First-principles data

## Nb2RhIr5 (Pbam)
DFT (r2SCAN) results
volume of the unit cell: 236.2 Å³
number of formula units Z: 2